{"compound": "monoclinic trilithium borate", "space_group": "P21/c, No. 14", "system": "Ce substituting for Li, site 4e at 0.01 0.23 0.48", "method": "r2SCAN with HSE06 band edges", "remark": "further charges may be stable", "emission width at 300 K (hole capture at charge +1) [eV]": 0.86}
{"compound": "cubic ordered Ga0.75Al0.25P", "space_group": "P-43m, No. 215", "system": "P on the Al site", "method": "r2SCAN with HSE06 band edges", "emission width at 300 K (hole capture at charge +1) [eV]": 0.27}